CdGeCS (space group No. 25)
functional: PET-MAD-S 1.6 (machine-learned potential)
volume of the conventional unit cell (4 atoms): 71.63 Å³

Ba2CaTeO6 (space group Fm-3m)
functional: HSE
volume of the conventional unit cell (Z = 4): 593.2 Å³
volume per atom: 14.83 Å³

Cs2ZnSnTe3Se (space group Cm)
functional: r²SCAN
volume of the conventional unit cell: 603.4 Å³
number of atoms in the cell: 16

diantimony trioxide (space group No. 132)
functional: r²SCAN
volume of the conventional unit cell (10 atoms): 146.5 Å³

tin(II) sulfide (space group No. 186)
functional: mBEEF
volume of the conventional unit cell: 125.1 Å³
number of formula units Z: 2

CsLaPt₄ (space group No. 156)
functional: r2SCAN+rVV10
volume of the conventional unit cell (18 atoms): 561.1 Å³

TiRu₂PtAl₂ (space group No. 65)
functional: HSE
volume of the conventional unit cell (Z = 2): 165.3 Å³

CaTlSbBr₂Cl₄ (space group No. 5)
functional: GGA-PBEsol
volume of the conventional unit cell: 594.1 Å³
number of formula units Z: 2

GaSb (space group I-4m2)
functional: PET-OMat-S (machine-learned potential)
volume of the conventional unit cell (Z = 2): 96.97 Å³
volume per atom: 24.24 Å³

yttrium monochloride (space group No. 166)
functional: r2SCAN+D3(BJ)
volume of the conventional unit cell (hexagonal axes, 12 atoms): 335.5 Å³
volume per atom: 27.96 Å³

ordered Mg₀.₆₂₅Zn₀.₃₇₅ (space group No. 65)
functional: r²SCAN
volume of the conventional unit cell (16 atoms): 296.4 Å³

Sc₃Zr (space group No. 123)
functional: rSCAN
volume of the conventional unit cell: 97.16 Å³
number of atoms in the cell: 4